Simulation summary

compound; space group; theory; remark; result
MgZr2Ir2; Immm, #71; DFT (r2SCAN); -; "volume of the conventional unit cell 185.5 Å³; number of atoms in the cell 10; volume per atom 18.55 Å³"
HfZrCN; I41md, #109; DFT (r2SCAN); -; "cell volume 196.9 Å³; number of formula units Z 4; volume per atom 12.31 Å³"
rutile hafnium oxide; -; DFT (r2SCAN); -; volume of the conventional unit cell (6 atoms) 74.38 Å³
BaCaHf2O6; P4/mmm; DFT-PBEsol; -; "cell volume 139.5 Å³; number of formula units Z 1"
ZnCd2HgS3Se; Pm, #6; DFT (r2SCAN); -; unit cell volume (8 atoms) 198.2 Å³
HfFe4Ge2; P42/mnm, #136; DFT (r2SCAN); -; "unit cell volume 195.3 Å³; number of atoms in the cell 14"
MgCd3Te2S2; Fmm2, #42; r2SCAN+rVV10+SOC; -; volume of the unit cell (32 atoms) 926.8 Å³
calcium cyanamide (CaCN2); R-3m, #166; PET-OMAD-S (machine-learned potential); -; "conventional cell volume (hexagonal axes) 171.2 Å³; number of formula units Z 3"
ordered In0.5Al0.5Se; I4/mcm, #140; hybrid DFT (HSE06); -; "unit cell volume 418.1 Å³; number of atoms in the cell 16"
MgTe; Cmc21; DFT (r2SCAN); -; cell volume V (8 atoms) 269.9 Å³
BaRu2Ga9; P6/mmm, #191; DFT (r2SCAN); -; "cell volume V 227.5 Å³; number of atoms in the cell 12; volume per atom 18.96 Å³"
RuCoNiGe6; P3m1, #156; DFT-PBE; -; cell volume V (Z = 1) 145.2 Å³
Sr4Bi2O; I4/mmm, #139; PBEsol+D3; -; "unit cell volume 420.6 Å³; number of formula units Z 2"
Ca2Ni4AgBi3; P-4m2, #115; hybrid DFT (HSE06); -; "unit-cell volume 205.4 Å³; number of formula units Z 1"
CsNiCl3-type cesium cadmium bromide; -; DFT-PBEsol; -; "conventional cell volume 337.1 Å³; number of atoms in the cell 10"
MnNi2Al3; P-3m1, #164; DFT (r2SCAN); -; "unit cell volume 75.72 Å³; number of formula units Z 1"
MgHg2CdS4; I-42m, #121; r2SCAN+rVV10; -; "cell volume (16 atoms) 393.8 Å³; volume per atom 24.61 Å³"
NbMo2Se2Te4; P3m1, #156; r2SCAN+rVV10; -; "cell volume 226.5 Å³; number of atoms in the cell 9"
zinc-blende CdSe; F-43m; HSE06+D3(BJ); -; "unit cell volume (Z = 4) 221.8 Å³; volume per atom 27.73 Å³"
V2CrAu; P4/mmm, #123; MACE-MPA-0 (machine-learned potential); doubtful: it relaxed to a cell whose proportions differ from the given one's by over 8%; "unit cell volume (Z = 1) 56.30 Å³; volume per atom 14.07 Å³"
cubic tin telluride; -; DFT-PBEsol; -; cell volume (Z = 4) 247.6 Å³
SrTaF7; P21/m, #11; DFT (r2SCAN); -; "conventional cell volume 235.6 Å³; number of formula units Z 2"
ordered Ge0.75Si0.25; P63mc, #186; DFT-PBEsol; -; "unit-cell volume 177.2 Å³; number of atoms in the cell 8"
rhodium (Rh); I4/mmm, #139; hybrid DFT (HSE06); -; cell volume (2 atoms) 27.67 Å³